Compound & Space group & System & Theory & Remark & Result \\
\hline
trigonal Al$_{2}$BaSi$_{2}$ & P$\bar{3}$m1, trigonal & - & PET-OMat-S (machine-learned potential) & - & lowest optical phonon at the zone centre (negative if imaginary) 79.46 cm⁻¹ \\
F-43m GaSb(110) on C2/m AlNbO4(110) & - & - & r²SCAN+rVV10 & - & work of separation 0.53 J/m²; shortest distance across 2.01 Å; interface dipole 0.21 eV \\
Mo5Mn & Cmmm & - & r²SCAN & - & reflectance (450 nm) 56 %; reflectance (550 nm) 61 %; reflectance (633 nm) 64 %; reflectance (650 nm) 65 % \\
orthorhombic BeAsP & Pna2$_{1}$, orthorhombic & - & PET-OMAD-S (machine-learned potential) & - & volume 17.7 Å³/atom \\
cubic Ru$_{7}$Sc$_{4}$Ge$_{6}$ & Im$\bar{3}$m, cubic & - & r²SCAN & - & unscreened plasma energy of free electrons 2.26 eV; sunlight absorbed by an opaque piece 45 %; daylight through a 10 nm film 19 %; mean interband ε2 from 800 to 2500 nm 34 \\
tetragonal SnBa$_{4}$Sb$_{4}$ & P4$_{2}$/nmc, tetragonal & - & r²SCAN+rVV10 & - & shear modulus 16.3 GPa; Young's modulus 42.1 GPa; Poisson ratio 0.29; density 5.19 g/cm³; hydrostatic bulk modulus 32.9 GPa; universal anisotropy index 0.60 \\
RbH5P2O8 & C2/c & - & r²SCAN & - & formation energy -1.80 eV/atom \\
MgZrTeO6 & P312 & +3% biaxial strain in the (11-20) plane, other dimensions held & HSE06 & - & mean distance to the nearest neighbour 1.977 Å; shortest distance from Mg to its first shell of neighbours 2.185 Å; longest distance from Mg to its first shell of neighbours 2.451 Å \\
rhombohedral Ga$_{2}$CrV$_{4}$Ti & R3m, rhombohedral & - & r²SCAN & - & shear modulus 73 GPa; Young's modulus 185 GPa \\
RbTbSe$_{2}$(0001)/SeO$_{2}$(100) heterojunction & - & - & r²SCAN+rVV10 with HSE06 band edges & 4f levels left out & valence offset (film less substrate) 2.58 eV; conduction offset (film less substrate) 0.10 eV \\
rhombohedral Al$_{2}$Hf$_{5}$C$_{3}$ & R$\bar{3}$m, rhombohedral & - & r²SCAN & - & highest mode slope 3.9 cm-1/GPa; highest mode Gruneisen parameter 0.96; least Gruneisen parameter of modes from 50 cm-1 0.87; bulk modulus 155 GPa \\
monoclinic Ca$_{2}$P$_{2}$Se$_{6}$ & P2$_{1}$/c, monoclinic & p-type carriers & HSE06+SOC & - & Seebeck coefficient at 300 K (doping 1e+18 per cm³) 674 μV/K; Seebeck coefficient at 300 K (doping 1e+19 per cm³) 476 μV/K; Seebeck coefficient at 300 K (doping 1e+20 per cm³) 282 μV/K; Seebeck coefficient at 300 K (doping 1e+21 per cm³) 107 μV/K \\